DFT results

GePS (C2/m) | r2SCAN+rVV10 | avg. NN distance at the P site (2 neighbors) 2.353 Å